| Compound | Space group | System | Functional | Remark | Result |
|---|---|---|---|---|---|
| film of Cu2ZnSiS4(010) on PdSe(100) | - | - | r²SCAN+rVV10 | - | interfacial work of separation 1.01 J m⁻²; shortest interfacial contact distance 2.35 Å; interface dipole (ID) -0.62 eV |
| chalcopyrite CdGeP2 | I-42d | - | HSE06+SOC | - | thermoelectric power of the undoped crystal at 900 K with density-of-states scattering -901 uV/K |
| Ba2CrNbS6 | C2/m | - | HSE06 | - | calculated energy gap 1.29 eV |
| Zr5Ga3O | P63/mcm | - | r²SCAN | - | gallium electric field gradient (Vzz) 5.32 ×10²¹ V/m²; quadrupole asymmetry parameter for gallium 0.00; absolute value of eQV_zz/h at the gallium nucleus 22.0 MHz; highest nuclear quadrupole resonance frequency of gallium 11.0 MHz; oxygen electric field gradient (Vzz) -0.38 ×10²¹ V/m²; quadrupole asymmetry parameter for oxygen 0.00 |
| bilayer with Mo0.25W0.75Se2 on top of ZrS2 | - | - | r²SCAN+rVV10 with HSE06 band edges | this method failed a lab check: barrier for holes | Ev(ZrS2) - Ev(Mo0.25W0.75Se2) -1.58 eV |
| Ag2Al2TeS3 | C2 | Ag vacancy | r²SCAN with HSE06 band edges | further charges may be stable | full width at half maximum of the emission band at 300 K for electron capture at charge 0 0.29 eV |
| MnMg2PN4 | Fmm2, no. 42 | - | WC | - | maximum spin magnetic moment on a single atom 3.513 Bohr magnetons |
| Ti2Si3C5 | I-4m2, no. 119 | substitutional Ge impurity at the C site (next to 2 Si and 2 Ti), sublattice concentration 1/25 | HSE06 | - | lattice parameter a 3.174 Å; unit-cell edge length c 23.07 Å; ⟨d⟩ from the doped site to its 4 NNs 2.341 Å; atomic volume change ΔΩ/Ω0 2.542 % |
| InZnCsF6 | P312, no. 149 | - | r²SCAN | - | calculated direct band gap 5.146 eV |
| LaCsTeBr2 | Cmcm, no. 63 | - | r²SCAN+rVV10 | - | cell volume per atom 41.6 Å3/atom |
| Nb2Al3Pt3 | Pmmn | 2 + 2 superlattice | HSE06 | - | N(E) within ~0.4 eV of EF 0.456 states/eV per atom |
| In0.3125Al0.6875P/GaAs0.8125P0.1875 on In0.3125Al0.6875P(001) | - | - | HSE06+SOC | - | Ec(GaAs0.8125P0.1875) - Ec(In0.3125Al0.6875P) 0.158 eV; Ev(In0.3125Al0.6875P) - Ev(GaAs0.8125P0.1875) -0.773 eV; calculated band gap of In0.3125Al0.6875P 2.19 eV; calculated band gap of GaAs0.8125P0.1875 1.57 eV |
| Al6C3N2 | R-3m, no. 166 | n-type carriers | HSE06+SOC | - | peak relaxation-time-normalized power factor at 300 K 15 ×10¹⁰ W/(m K² s); peak relaxation-time-normalized power factor at 600 K 28 ×10¹⁰ W/(m K² s); peak relaxation-time-normalized power factor at 900 K 40 ×10¹⁰ W/(m K² s) |
| ZnInGaO4 | R3m | interstitial As | DD-RSH-CAM | - | transition level ε(3+/+) measured from the VBM 3.55 eV; transition level ε(3+/+) measured down from the CBM 0.92 eV; transition level ε(+/0) measured from the VBM 4.44 eV; donor ionization energy (+/0) 0.03 eV |
| NiCaP4O12 | C2/c, no. 15 | 300 K | r²SCAN+U | - | 100 × F_cubic/F_harmonic at classical thermal displacements 13 |
| Bi2Ba2O5 | Ima2, no. 46 | cell parameters taken from Ba2In2O5 | PBEsol | without LO-TO splitting | maximum zone-center phonon frequency (no LO-TO splitting) 635 cm^-1 |
| Ag2BaSiSe4 | I-42m, no. 121 | (100) facet, top layer 2 Se, then BaAg2Si | r²SCAN+rVV10 | - | directionally averaged tensile surface stress 1.1 N/m |
| InAgTi | Cmcm, no. 63 | - | r²SCAN | - | mean Bader basin volume V_Bader of Ti 13.4 Å^3; mean Bader basin volume V_Bader of Ag 20.1 Å^3; mean Bader basin volume V_Bader of In 21.9 Å^3 |
| CoRuMo6 | Pm-3, no. 200 | cell parameters taken from V6RuCo | HISS | - | calculated energy gap 0.00 eV |
| Ir2Rh4Al3Ga3 | Pmmm | +2.4% uniaxial strain along [100] | CHGNet 0.3.0 (machine-learned potential) | - | cell volume per atom 13.9 Å3/atom |
| Ir7Ti4Si6 | Im-3m, no. 229 | - | r²SCAN | - | 3d orbital population per Ti atom (occupied states) 2.8; titanium 3d band centre (filled states only, Fermi level at zero) -2.99 eV; 5d orbital population per Ir atom (occupied states) 8.0; iridium 5d band centre (filled states only, Fermi level at zero) -4.13 eV; 3p orbital population per Si atom (occupied states) 2.9; silicon 3p band centre (filled states only, Fermi level at zero) -4.93 eV |
| PdRbIO6 | P312, no. 149 | - | r²SCAN shifted to the HSE06 gap | - | long-wavelength refractive index 2.03; ε_inf 4.13; index of refraction at 589 nm 2.13; Δn(λ → ∞) 0.259; refractive-index anisotropy at 589 nm 0.326; constringence 12 |
| Bi6IrO12 | R-3 | 193Ir Mössbauer spectrum | r²SCAN | - | δIS (Ir, rel. to Ir metal) 0.39 mm/s |
| CuSbTe2 (copper antimony ditelluride) | C2/m, no. 12 | - | AMSET without the carriers' screening of phonons (r²SCAN's bands fitted to HSE06's, with spin-orbit coupling) | - | POP share of the total hole scattering rate at 600 K (pure crystal) 84 %; p-type power factor anisotropy at 600 K (AMSET, best-axis peak over worst-axis value at the same doping) 4.5; p-type PF_max (AMSET, best axis, 600 K) 36.4 μW/(cm K²); hole conductivity σp from AMSET (10¹⁹ holes/cm³, 600 K) 66 S/cm; AMSET-calculated mobility at 600 K for a hole concentration of 10¹⁹ cm⁻³ 41 cm2/V·s |